Q: What does r2SCAN with HSE06's opening give for amorphous SiO2/largely crystalline HfO2 with an oxide layer of 50% Gd and 50% La, at 10.9×10¹⁴ cations/cm² (remark: a learned potential made the glass; this method failed its lab check; 4f levels left out)?
A: The calculated band gap of the slab is 4.945 eV.

Q: What does r2SCAN with HSE06's opening give for an a-SiO2/largely crystalline HfO2 stack with a dipole layer of 75% Ti/25% Ge oxide (remark: a learned potential made the glass)?
A: The calculated band gap of the slab is 4.335 eV.

Q: What does r2SCAN with HSE06's opening give for amorphous SiO2/largely crystalline HfO2 with an oxide layer of 50% Ac and 50% Tl, at 3.6×10¹⁴ cations/cm² (remark: a learned potential made the glass; this method failed its lab check)?
A: The calculated band gap of the slab is 4.531 eV.